We ran r2SCAN on trigonal H3Mo2Re2 (P3m1) and found that its net magnetic moment μ is 0.00 μB per atom. When Al2CaO6Si (pyroxene, C2/c) is measured, the density is 3.36 g/cm³. We ran r2SCAN on triclinic Al2CaO6Si (P1) and found that its energy above the ground-state hull is 21 meV atom⁻¹, its crystal binding energy relative to isolated atoms is 6.39 eV atom⁻¹ and its D_calc is 3.44 g/cm3. When PHF4 (Fmm2) is calculated with HSE06, the calculated smallest valence-to-conduction band separation at the same k-point is 9.33 eV. When Hg replacing Al in tetragonal AlCu2InTe4 (I-4) is calculated with r²SCAN+rVV10, against HSE06's band edges, the acceptor level above the VBM is 0.15 eV and the trap depth of the deepest defect level, relative to the nearest band edge is 0.15 eV. When Ca5Pb9MnSi9O33 (P-6) is calculated with r²SCAN+U, the Pugh ratio (K/G) is 1.45, the longitudinal wave speed c_L is 4.04 km/s, the transverse wave speed c_T is 2.42 km/s, the mean sound speed is 2.68 km/s, the Debye temperature (Θ_D) is 324 K and the κ_ph,min is 0.82 W/(m K). We ran PBEsol on tetragonal GaIr2Zn (P4/mmm) (remark: without LO-TO splitting) and found that its highest phonon wavenumber at q = 0 (without LO–TO splitting) is 253 cm-1. When orthorhombic CrGa3Mg2 (Cmcm) is calculated with r2SCAN, the elastic constant C11 is 102 GPa, the elastic constant C12 is 44.9 GPa, the elastic constant C13 is 49.8 GPa, the elastic constant C22 is 172 GPa, the elastic constant C23 is 17.2 GPa and the elastic constant C33 is 132 GPa. When orthorhombic CFe2SiZr (Cmcm) is calculated with r2SCAN, the G-modulus is 86.1 GPa, the Young's modulus of elasticity is 222 GPa, the Poisson's coefficient ν is 0.29, the D_calc is 6.44 g/cm3, the bulk modulus B is 178 GPa and the elastic anisotropy index Aᵁ is 0.31. When α-nickel diphosphate (at 300 K) is calculated with r²SCAN+U, the median heat-carrier MFP is 42 nm, the median group velocity v_g of the heat carriers is 3.5 km/s and the median lifetime of heat-carrying phonons is 9.6 ps. When monoclinic C7H12CuN5S3 (P21/m) is calculated with r²SCAN+rVV10, the electron m* (∥ b) is 2.0 m_0, the electron effective mass at 19° from c* is 3.7 m_0 and the electron effective mass in a direction tilted 19 degrees from the a axis is 9.5 m_0. When a Pm-3m NdHg(111)/P-3m1 ZrS2(0001) junction is calculated with r²SCAN+rVV10 (remark: this method failed a lab check: work of separation), the work of separation per unit area is 1.75 J m⁻². We ran r²SCAN+rVV10 on Ca6BiSb3 (Cmc21) and found that its slope of E_g versus pressure is 2.7 meV/GPa, its calculated band gap volume deformation potential is -0.08 eV, its calculated slope of the minimum direct gap vs. ln(V/V_0) is 0.31 eV and its bulk modulus B is 30.3 GPa.